With HSE06, we obtain for ordered Mg0.4Zn0.6S0.6Te0.4 in R3m, No. 160 (+2% uniaxial strain along [1-100], other dimensions held) a lowest ω_opt(Γ) (< 0 if imaginary) of 30.23 cm-1.
Calculations on the WSi2 (101)/SiB3 (010) interface with r²SCAN+rVV10 (remark: this method failed a lab check: work of separation) yield a work per unit area to separate the interface into two free surfaces of 2.84 J/m^2.
With PBEsol, we obtain for a P atom occupying an O lattice site (PO) in CaOF in C2/m, No. 12 (1 in 8) a M_tot per cell of 1 μB and a maximum local spin moment of 0.147 μB.
With r2SCAN, we obtain for calcium chromium phosphide (CaCr2P2) in I4/mmm, No. 139 a C11 of 140 GPa, a C12 of 33.9 GPa, a C13 of 43.8 GPa, a C33 of 80.6 GPa, a C44 of 31.3 GPa and a C66 of 45.6 GPa.
Calculations on SmPdTl intermetallic in P-62m, No. 189 with r2SCAN yield a Tc for a Coulomb pseudopotential of 0.10 with 4f moments neglected of 1.1 K and a Tc for a Coulomb pseudopotential of 0.16 with 4f moments neglected of 0.33 K.
Calculations on MnGa4 intermetallic in Im-3m, No. 229 with r²SCAN, for the best-conducting or the mean polarisation (remark: above a zero of ε1 at 0.91 eV that is too damped to count) yield a lowest plasmon excitation energy (polarization-averaged or polarized along the best-conducting direction) of 14.72 eV.
With r²SCAN+rVV10, we obtain for Bi2Hg3S2Cl8 in C2/m, No. 12 a centroid of the occupied S 3p PDOS (E_VBM = 0) of -2.10 eV, a Cl 3p orbital occupancy per atom of 5.5 and a centroid of the occupied Cl 3p PDOS (E_VBM = 0) of -1.62 eV.
With r2SCAN, we obtain for MgHgS2 in Cm a closest Mg–S contact distance of 2.44 angstrom and a closest Hg–S contact distance of 2.56 angstrom.
With r2SCAN, we obtain for MgTi3Rh4 intermetallic in R-3m, No. 166 a mean imaginary part of the interband dielectric function from 800 to 2500 nm of 25.
Calculations on NbO(PO4) in P4/n with r2SCAN yield an ω_max of 1235 cm-1, a highest zone-center longitudinal optical phonon frequency of 1227 cm-1, an average phonon frequency ⟨ω⟩ of 492 cm-1, a Debye temperature ΘD based on the mean phonon frequency ⟨ω⟩ of 943 K, a width of the widest forbidden frequency range between phonon bands of 94 cm-1 and a zero-point energy of 91.4 meV atom⁻¹.
Calculations on neutral antisite Ru on the Mg sublattice (RuMg) (10-fold site) in Mg3Y4Ru2 intermetallic in P2/m, No. 10 (36-atom cell, from the pure elements) with TM (remark: doubtful: it includes the strain energy of another functional's geometry) yield a formation enthalpy of 0.6 eV.
With r²SCAN+rVV10, we obtain for bismuth iridium vanadium telluride (Bi2IrVTe6) in P21, No. 4 a mass per unit volume of 7.90 g/cm3, a signed distance to the hull of all other phases (positive above) of 101 meV atom⁻¹, a crystal binding energy relative to isolated atoms of 3.53 eV atom⁻¹ and a N(EF) of 0.06 per eV per atom.
With r2SCAN, we obtain for ordered Na0.5Li0.5VSe1.5S0.5 in C2/m, No. 12 (+1.5% biaxial strain in the (001) plane) a hole eff. mass (directional harmonic avg.) of 1.241 mₑ, a total energy per atom referenced to zero strain of 3.630 meV atom⁻¹ and a mean biaxial stress (tension positive) of 2.169 GPa.
With r2SCAN, we obtain for BaAg2SiS4 in I222, No. 23 an effective mass of electrons along the crystallographic a axis of 0.23 mₑ, a me*[010] of 0.29 mₑ and a c-axis electron effective mass of 0.45 mₑ.
Calculations on Sr9Sn3N2 in P-3m1 with r2SCAN yield a DOS at the Fermi level (SOC included) of 0.46 per eV per atom.
Calculations on LaPt intermetallic in Pnma, No. 62 with r2SCAN yield a bulk modulus K of 90 GPa.
With r2SCAN, we obtain for Zn3AsBr3 in Pm, No. 6 a r2SCAN band gap before spin-orbit correction of 1.66 eV.
With r2SCAN, we obtain for Sr2MgPd3Sb4 in P-4m2 a PDOS(EF) of strontium 4d orbitals per eV per atom of Sr of 0.20, a PDOS(EF) of palladium 4d orbitals per eV per atom of Pd of 0.32, a PDOS(EF) of antimony 5s orbitals per eV per atom of Sb of 0.038 and a PDOS(EF) of antimony 5p orbitals per eV per atom of Sb of 0.45.
Calculations on K3Bi3SnTe8 in R-3m with r²SCAN+rVV10 yield an energy above hull (E_hull) of 39 meV atom⁻¹, a crystal binding energy relative to isolated atoms of 2.85 eV atom⁻¹, a mass per unit volume of 5.50 g/cm3 and a formation energy E_f calculated with spin–orbit coupling (SOC) of -0.535 eV atom⁻¹.
Calculations on potassium manganese tin oxide (KMnSn3O8) in Cm, No. 8 with r²SCAN+U yield a me* of 0.96 mₑ.
With r²SCAN+rVV10, we obtain for potassium tin bromide (K2Sn3Br8) in C2/m, No. 12 a K 3p orbital occupancy per atom of 6.0, a centroid of the occupied K 3p PDOS (E_VBM = 0) of -12.85 eV, a Sn 5s orbital occupancy per atom of 2.0, a centroid of the occupied Sn 5s PDOS (E_VBM = 0) of -4.81 eV, a Sn 5p orbital occupancy per atom of 1.4 and a Br 4p orbital occupancy per atom of 5.5.
With r²SCAN+rVV10, we obtain for amorphous Hf64Lu36 oxide (remark: a learned potential made the glass) an average BEC of Hf of 4.85 e, an average BEC of Lu of 3.76 e and an average BEC of O of -2.45 e.
With r2SCAN, we obtain for a S–N defect pair (S(O)–N(i)) in m-hafnium oxide (remark: S_O–N_i(+8) may not be converged; S_O–N_i can rearrange into a lower defect; a level of S_O–N_i may be missing) a metastable (8+/7+) level relative to the valence band maximum of -0.01 eV.
With r2SCAN, we obtain for ordered BaAl2Ge1.5Si0.5 in P-4m2, No. 115 a mean imaginary part of the interband dielectric function from 800 to 2500 nm of 18.
Calculations on Ti4Ta3Nb4 intermetallic in C2/m, No. 12 with r2SCAN yield a DOS at the Fermi level (SOC included) of 1.38 per eV per atom and a cohesive energy per atom with spin-orbit coupling (SOC) of 6.01 eV atom⁻¹.
Calculations on C6H13N3O9S2 in P-1 with r²SCAN+rVV10 yield an average C Bader charge of 0.46 e, an average H Bader charge of 0.43 e, an average O Bader charge of -1.37 e, an average N Bader charge of -1.26 e and an average S Bader charge of 3.93 e.
Calculations on Ag2GeS3 in Cc with r2SCAN yield a B/G of 4.01, a compressional wave velocity of 3.93 km s⁻¹, a vt of 1.70 km s⁻¹, a mean sound speed of 1.92 km s⁻¹, a ΘD of 204 K and a minimal lattice thermal conductivity (k_min) of 0.52 W/(m K).
Calculations on Zr2Pd9Sb in P4/mmm with r2SCAN yield a main component Vzz of the EFG tensor at Zr of -0.41 ×10²¹ V/m², a ηQ(Zr) of 0.00, a magnitude of the Zr quadrupole coupling constant of 1.74 MHz, a highest pure quadrupole resonance frequency of zirconium of 0.523 MHz, a main component Vzz of the EFG tensor at Sb of 5.04 ×10²¹ V/m² and a ηQ(Sb) of 0.00.
Calculations on MgFeRh2 intermetallic in Fm-3m, No. 225 with r2SCAN (remark: metallic, and in good metals electrons carry most of the heat) yield a B/G of 2.10, a compressional wave velocity of 5.73 km s⁻¹, a vt of 3.09 km s⁻¹, a mean sound speed of 3.45 km s⁻¹, a ΘD of 427 K and a minimal lattice thermal conductivity (k_min) of 1.1 W/(m K).
With r2SCAN, we obtain for strontium palladium copper arsenide (SrPdCuAs2) in P4/nmm, No. 129 a main component Vzz of the EFG tensor at Sr of 1.91 ×10²¹ V/m², a ηQ(Sr) of 0.00, a magnitude of the Sr quadrupole coupling constant of 14.1 MHz, a highest pure quadrupole resonance frequency of strontium of 2.35 MHz, a main component Vzz of the EFG tensor at Cu of 0.49 ×10²¹ V/m² and a ηQ(Cu) of 0.00.
Calculations on YFe5P3 in Pnma with r2SCAN yield a main component Vzz of the EFG tensor at Y of -1.51 ×10²¹ V/m² and a ηQ(Y) of 0.46.
Calculations on Y3Mn2Ru4 intermetallic in P-1, No. 2 with r2SCAN yield an average volume of yttrium atoms by Bader partitioning of 14.9 Å³, an average volume of manganese atoms by Bader partitioning of 15.2 Å³ and an average volume of ruthenium atoms by Bader partitioning of 21.5 Å³.